formula, symmetry, method, total magnetic moment [μB/formula unit]
KNb(BO3)2, R-3c, r2SCAN+rVV10, 0.00